Q: What does r²SCAN give for VCrPd in P4/nmm, tetragonal?
A: The g(EF) is 0.50 per eV per atom.

Q: What does HSE give for the (10-10) surface of ZrAgAl in P-62m (17.6 Å film)?
A: The work function Φ is 3.62 eV.

Task: estimate the r²SCAN result for PtCrTiO6 in P4_2nm, tetragonal.
Answer: magnitude of CQ(Ti) 12.1 MHz and highest nuclear quadrupole resonance frequency of titanium 2.58 MHz

Task: estimate the r²SCAN result for Gd3FeAlS7 in P63 (at 300 K).
Answer: lattice thermal conductivity κL in the a direction 0.57 W/m·K, κ_lat (b axis) 0.57 W/m·K and phonon thermal conductivity parallel to c 1.0 W/m·K

Q: What does evGW0@PBEsol give for Zn8SeTe7 in P-4m2, tetragonal?
A: The computed smallest direct gap is 2.084 eV.

Task: estimate the r²SCAN result for Na4Au2BiAs in Amm2, orthorhombic.
Answer: CBM effective mass 0.20 m_0

Q: What does r2SCAN + SOC give for orthorhombic OsB2 in Pmmn (remark: The undoped crystal's own electrons and holes change the coefficient by 10 μV/K or more up to 10²¹ per cm³ at 300 K, up to 10²¹ at 600 K and up to 10²¹ at 900 K, and the second set's often at heavier doping and lower temperature too. Those values, of which some even have their sign reversed, hang on the overlap, and on giving electrons and holes the same relaxation time. r2SCAN can close a real gap. HSE06 gives these bands no gap)?
A: The undoped thermopower at room temperature with ∇T along a is -1 μV/K, the undoped thermopower at 600 K with ∇T along a is -2 μV/K, the undoped thermopower at 900 K with ∇T along a is -2 μV/K, the intrinsic b-axis thermopower at room temperature is 2 μV/K, the intrinsic b-axis thermopower at 600 K is 3 μV/K and the intrinsic b-axis thermopower at 900 K is 3 μV/K.

Q: What does r²SCAN give for InGaMgS4 in R3m, rhombohedral?
A: The hole effective mass (harmonic mean over directions) is 1.198 m_0, the G_Hill is 18.31 GPa, the modulus of elasticity (Hill average) is 50.73 GPa, the elastic constant C11 is 97.64 GPa and the elastic constant C12 is 65.57 GPa.

Task: estimate the HSE result for NaTlO2 in R-3m, rhombohedral.
Answer: computed minimum direct energy gap 1.95 eV and computed Eg^SOC 1.80 eV

Q: What does r²SCAN give for the random-alloy phase of RhZn0.767Al0.233 in Pm-3m, cubic?
A: The mean atomic volume is 13.2 Å3/atom.

Task: estimate the r2SCAN+rVV10 result for cubic Rb3Bi (remark: has imaginary modes).
Answer: most imaginary phonon frequency -10 cm⁻¹, high-frequency edge of the phonon DOS 90 cm⁻¹ and maximum longitudinal phonon frequency at the Gamma point 83 cm⁻¹

Task: estimate the r²SCAN result for Hf2BSb in P6_3/mmc, hexagonal.
Answer: real part of the relative permittivity at 633 nm -3.2 and imaginary part of the dielectric constant at a wavelength of 633 nm 20

Task: estimate the r²SCAN result for CaCu2Si2 in P4/nmm, tetragonal.
Answer: lightness in the CIE L*a*b* color space 77, a* coordinate in CIELAB color space 0.00, CIELAB b* (+ yellow, − blue) 13 and chroma in the CIE L*a*b* colour space 13

Task: estimate the r2SCAN+rVV10 result for PdSeI2 in P-1.
Answer: computed VBM–CBM gap 0.71 eV

Q: What does HSE give for Dy2O2(CN2) in P-3m1, trigonal (remark: 4f levels left out)?
A: The computed minimum direct energy gap is 5.18 eV.

Q: What does DFT-LDA give for the Mo_{Re} defect in Li5ReN4 in Pmmn, orthorhombic (on 1 of 4 sublattice sites)?
A: The total spin moment per cell is 1 μB and the largest local magnetic moment (spin contribution) is 0.112 μB.

Task: estimate the r2SCAN+rVV10 result for C24H12Cl4N4O2S8 in P-1.
Answer: ε2^inter(3 eV) 3.4 and ε2^inter(5 eV) 1.4

Q: What does r²SCAN give for CaBi2TaO8 in Cmmm, orthorhombic?
A: The Ca 3d partial density of states at the Fermi level per eV per Ca atom is 0.020, the Bi 6s partial density of states at the Fermi level per eV per Bi atom is 0.25, the Bi 6p partial density of states at the Fermi level per eV per Bi atom is 0.009, the Ta 5d partial density of states at the Fermi level per eV per Ta atom is 0.090 and the O 2p partial density of states at the Fermi level per eV per O atom is 0.13.

Experimentally, Ru on TiO2 (rutile) has a Schottky barrier for electrons of 0 eV (n-type, in hydrogen atmosphere).
Task: estimate the r2SCAN+rVV10 with HSE06 band edges result for Ru(0001) on TiO2(110) (brookite structure).
Answer: n-type Schottky barrier 0.56 eV

Q: What does r²SCAN give for Ca2MgBiN in P4/mmm, tetragonal (temp. 600 K) (remark: metallic, and in good metals electrons carry most of the heat; the lattice part leaves out scattering by electrons, so may be too high)?
A: The single-grain lattice thermal conductivity κl (a axis, 100 nm grain) is 1.9 W/m·K, the b-axis lattice thermal conductivity of a single 100 nm grain is 1.9 W/m·K and the lattice thermal conductivity along the c axis within a single 100 nm grain is 2.3 W/m·K.

Q: What does r2SCAN+rVV10 with HSE06 band edges give for HgCdO2(11-1) [C2/m] grown on CuInSe2(110) [I-42d]?
A: The ΔEv (HgCdO2 relative to CuInSe2) is -1.24 eV and the ΔEc (HgCdO2 relative to CuInSe2) is -0.129 eV.

Q: What does r2SCAN+rVV10 give for melt-quenched amorphous Si-Ba-La-O-N (cation ratio Si:Ba:La = 70:20:10, N/(N+O) = 0.16) (remark: a learned potential made the glass; this method failed its lab check; its conductivities tend to be low)?
A: The Allen-Feldman thermal conductivity at 600 K is 0.798 W/m·K.

Task: estimate the r2SCAN+rVV10 result for Rb4Y3PuSe8 in R-3m, rhombohedral.
Answer: hole effective mass in the ab plane 8.3 m_0

Task: estimate the r2SCAN+U result for ScTiOsO6 in P312, trigonal.
Answer: largest atomic magnetic moment 1.32 μB, spontaneous magnetization 0.00 T and energetic preference for ferromagnetism over the lowest-lying alternative ordering -33 meV per magnetic atom